First-principles data

Calculations on diamond-cubic Ge (Fd-3m) (-1.5% biaxial strain in the (001) plane) with PBEsol on HSE06 bands with spin–orbit coupling (remark: doubtful) yield a 300 K hole mobility in the direction normal to the strained plane of 5726 cm²/Vs. When unstrained Ge (Fd-3m) is measured, the hole mobility is 0.182 m²/(V s) (300 K, intrinsic).